Computed values

derived from HSE06, and from the study of self-trapping (r2SCAN, with the carrier's self-interaction removed), with any spin-orbit correction gives YBiSc₂(BO₃)₄ [P1] a calculated band gap, with any spin-orbit shift, less the depth of the self-trapped electron's level of 1.51 eV. derived from HSE06, and from the study of self-trapping (r2SCAN, with the carrier's self-interaction removed), with any spin-orbit correction predicts that YBiO3 [R3c] has a calculated band gap, with any spin-orbit shift, less the depth of the self-trapped electron's level of 1.42 eV.